Calculated properties

According to r²SCAN, Li3VO4·6H2O in R3, #146 has a vibrational entropy (50 K) of 21 J/(mol K), a vibrational entropy (100 K) of 78 J/(mol K), a vibrational entropy (200 K) of 203 J/(mol K), a vibrational entropy (298 K) of 315 J/(mol K), a vibrational entropy (600 K) of 585 J/(mol K) and a vibrational entropy (1000 K) of 835 J/(mol K).
At the r²SCAN level, PrHo3S6 in P21/m, #11 shows a vibrational entropy (50 K) of 34 J/(mol K), a vibrational entropy (100 K) of 106 J/(mol K), a vibrational entropy (200 K) of 232 J/(mol K), a vibrational entropy (298 K) of 321 J/(mol K), a vibrational entropy (600 K) of 488 J/(mol K) and a vibrational entropy (1000 K) of 614 J/(mol K).